Within r2SCAN+D3(BJ), CO₂ (carbon dioxide) (space group Pbcn) (at 1 GPa) is found to have an average electron effective mass of 0.72 m0. hcp Ar (space group P63/mmc) (at 2 GPa) was studied in HSE06+D3, where its average electron effective mass equals 0.51 m0. Experiment gives Ar (solid, Fm-3m) at ambient pressure an electron mass of 0.5 m_e (from Wannier series of Xe impurity, impurity exciton spectra). C₁₇H₁₈N₂O (space group P1̄) was studied in r2SCAN+rVV10, where its average electron effective mass equals 12.00 m0. Within r²SCAN, PtN2 (space group Pa-3) (-0.5% biaxial strain in the (111) plane) is found to have an average electron effective mass of 0.58 m0.